WMo$_{3}$S$_{7}$Te (P3m1); rev-vdW-DF2; ΔH$_{f}$: -0.89 eV per atom
hexagonal La$_{2}$O$_{3}$, Sr-Si pair (SrLa–SiLa); HSE06; complex binding energy for Si$_\text{La}^{1+}$ + Sr$_\text{La}^{0}$ -> (Si$_\text{La}$–Sr$_\text{La}$)$^{1+}$ (positive means attraction): 0.55 eV; complex binding energy for Si$_\text{La}^{1+}$ + Sr$_\text{La}^{1-}$ -> (Si$_\text{La}$–Sr$_\text{La}$)$^{0}$ (positive means attraction): 0.31 eV; complex binding energy for Si$_\text{La}^{1-}$ + Sr$_\text{La}^{1-}$ -> (Si$_\text{La}$–Sr$_\text{La}$)$^{2-}$ (positive means attraction): 0.03 eV
NbP$_{2}$Se$_{6}$ (P1); r²SCAN+rVV10 and HSE06 (remark: signs depend on the cell's orientation); d11 coefficient: 0.6 pC/N; d12 coefficient: -0.7 pC/N; d13 coefficient: -0.8 pC/N; d14 coefficient: -4.2 pC/N; d15 coefficient: 0.9 pC/N; d16 coefficient: -9.7 pC/N
wurtzite AlN (P63mc), Ge on Al's site next to interstitial H; r²SCAN; complex binding energy for Ge$_\text{Al}^{1+}$ + H$_\text{i}^{1+}$ -> (Ge$_\text{Al}$–H$_\text{i}$)$^{2+}$ (positive means attraction): -0.51 eV; complex binding energy for Ge$_\text{Al}^{1+}$ + H$_\text{i}^{1-}$ -> (Ge$_\text{Al}$–H$_\text{i}$)$^{0}$ (positive means attraction): 0.58 eV; complex binding energy for Ge$_\text{Al}^{1-}$ + H$_\text{i}^{1-}$ -> (Ge$_\text{Al}$–H$_\text{i}$)$^{2-}$ (positive means attraction): -0.11 eV
AlSiTe$_{3}$ (0001) surface (R$\bar{3}$); r²SCAN; E$_{surf}$: 0.03 J/m2
FrI2F (P4/mmm); r²SCAN+rVV10; m$_{e}$* (DOS): 0.56 m0; N$_{C}$ (300 K): 1.1e+19 per cm³; energy separation to the next conduction band: 3.27 eV; valence-band hole effective mass: 1.4 m0; hole DOS mass m$_{dh}$: 3.3 m0; hole effective density of states (Nv) at 300 K: 1.5e+20 per cm³
LiGa (111) (Fd$\bar{3}$m)/Mo (110) (Im$\bar{3}$m) junction, coincidence cell 3; r²SCAN+rVV10; W$_{sep}$: 2.82 J/m2; smallest cross-interface atomic separation: 2.54 Å; work function difference (film minus the substrate): -1.58 eV
3C-SiC (110) covered by ScRh; r²SCAN with HSE06 band edges (remark: this method failed its lab check); electron barrier height: -0.02 eV; hole barrier height: 2.24 eV
Zn4TeSe3 (P-43m); r²SCAN+rVV10; per-atom electron population of the occupied Se(4p) states: 5.2; VBM-referenced center of mass of the occupied Se 4p partial DOS: -2.72 eV
C$_{2}$H$_{5}$N$_{3}$S$_{2}$ (P2$_{1}$); r²SCAN+rVV10; formation energy relative to the convex hull: 71 meV atom⁻¹; cohesive energy: 4.14 eV per atom; ρ: 1.73 g/cm^3
MgGa$_{2}$Se$_{4}$ (P$\bar{4}$2m); r²SCAN; lowest optical phonon frequency at Γ (imaginary shown as negative): 81.44 cm⁻¹
Y$_{2}$PtIn (P4/mmm); r²SCAN; plasma energy: 4.88 eV; root-mean-square Fermi velocity: 6.63 ×10⁵ m/s; ρ·λ: 14.1 ×10⁻¹⁶ Ω m²; ω$_{p}$,min: 4.70 eV; ħω_p (max): 4.97 eV; electrical resistivity times electron mean free path (ρ·λ) for transport along the best axis: 13.6 ×10⁻¹⁶ Ω m²
ScZnInSn (Pmmm); r²SCAN; per-atom electron population of the occupied Sc(3d) states: 2.1; occupied Sc 3d band centre relative to E$_{F}$: -2.00 eV; per-atom electron population of the occupied Zn(3d) states: 10; occupied Zn 3d band centre relative to E$_{F}$: -7.68 eV; per-atom electron population of the occupied In(5s) states: 1.3; occupied In 5s band centre relative to E$_{F}$: -5.94 eV
Ag$_{3}$NSeO$_{3}$ (R3c), C at the N position (CN); r²SCAN with HSE06 band edges; zero-phonon energy for hole capture at a centre of charge -1: 1.25 eV; reorganisation energy λ for hole capture by a centre of charge -1: 0.26 eV; average phonon energy ⟨ħω⟩ for hole trapping at a defect of charge -1: 48 meV; Huang–Rhys factor S (lower bound, hole capture, q = -1): 5.5
rock-salt CaO (Fm-3m), -0.8% biaxial strain in the (111) plane; DD-RSH-CAM; theoretical E$_{gap}$: 7.15 eV [measured: unstrained CaO (rocksalt, Fm-3m): band gap 6.9 eV]
Ir2Cu2Rh (C2/m); r²SCAN; lowest optical phonon frequency at Γ (imaginary shown as negative): 57.47 cm⁻¹